Computed values

## Ni4ZnIn (Amm2)
r²SCAN results
total magnetic moment: 0.65 μB per formula unit

## Cl6CsRuTl (#216)
TM results
remark: another spin order may be lower
magnetic moment: 2.00 μB per formula unit

## F6MgMnRb2 (#123)
PBEsol+SOC results
remark: not the ground state
magnetic moment: 5.00 μB per formula unit

## CoCuLi2O4 (#119)
r²SCAN results
remark: another spin order may be lower
magnetic moment: 2.43 μB/formula unit

## MoO4Sc (#2)
r2SCAN+rVV10 results
net moment: 0.00 μB/formula unit

## Nb5V (#12)
r²SCAN results
total magnetic moment: 0.00 μB per formula unit

## V2Mo2Se3Te5 (P3m1)
rev-vdW-DF2 results
remark: another spin order may be lower
magnetic moment: 1.66 μB/formula unit

## CsCdAs (P4/nmm)
r2SCAN+rVV10 results
total magnetic moment per formula unit: 0.00 μB

## tellurium(IV) oxide (#43)
HSE06+D3 results
net magnetic moment: 0.00 μB per formula unit

## IrZr2 (#140)
r²SCAN results
total magnetic moment: 0.00 μB per formula unit

## Mo3Sb7 (Im-3m)
optB86b-vdW results
total magnetic moment: 0.00 μB/formula unit

## Ga3Hf3Ti2 (#193)
PBE results
net moment per formula unit: 0.63 μB

## Nb3Si4Zr2 (#14)
r²SCAN results
total spin moment per formula unit: 0.00 μB

## N4Sc3Zr2 (#166)
r²SCAN results
total magnetic moment: 0.00 μB per formula unit

## Ni2MnTl (Fm-3m)
r²SCAN results
remark: another spin order may be lower
magnetic moment per formula unit: 4.91 μB

## B20 manganese silicide
LDA results
total magnetic moment: 0.95 μB per formula unit

## Bi2Se5Sr2 (#62)
r2SCAN+rVV10 results
magnetic moment: 0.00 μB/formula unit

## Co5Fe6Mn (#65)
r²SCAN results
magnetic moment per formula unit: 29.34 μB

## NiPt5Zn4 (#123)
LDA results
remark: another spin order may be lower
magnetic moment per formula unit: 0.81 μB

## vanadium(IV) chloride (#13)
r2SCAN+rVV10 results
remark: the magnetic order is undecided
magnetic moment per formula unit: 1.0 μB

## F8NpSc (#89)
r²SCAN results
remark: the magnetic order is undecided
total spin moment: 2.0 μB/formula unit

## Ta3Sn2C2 (R-3m)
r²SCAN results
magnetic moment: 0.00 μB per formula unit

## AuNTh (#139)
r²SCAN results
magnetic moment per formula unit: 0.00 μB

## Sr3Cu2AuAs3 (Cmcm)
r2SCAN+rVV10 results
magnetic moment per formula unit: 0.00 μB

## Co5Fe4Pd4 (#87)
PBEsol results
remark: another spin order may be lower
net magnetic moment per f.u.: 21.00 μ_B

## Fe3Ta4 (#191)
r²SCAN results
total spin moment: 4.82 μB/formula unit

## Ni3O6Pd (#146)
r2SCAN+U results
magnetic moment: 4.0 μB/formula unit

## AsSc2Te2 (#166)
rev-vdW-DF2 results
total spin moment: 0.00 μB/formula unit

## Al3Co6TaTi2 (#25)
optB86b-vdW results
net magnetic moment: 0.30 μB/formula unit

## AgHg2GaTe4 (Pm)
HSE06+D3 results
total magnetic moment per formula unit: 0.00 μB

## La2MgMoO6 (#14)
r2SCAN+U results
total magnetic moment: 0.00 μB per formula unit

## Au6GdIn6 (#12)
PBE+U results
magnetic moment per formula unit: 0.00 μB